{"compound": "C12H12Cl2CoN2", "space_group": "P-1", "method": "r2SCAN+rVV10", "bulk over shear modulus": 3.36, "longitudinal sound speed [km/s]": 3.64, "transverse sound speed [km/s]": 1.68, "mean sound speed [km/s]": 1.89, "Debye temperature [K]": 256, "minimum lattice thermal conductivity [W/(m K)]": 0.80}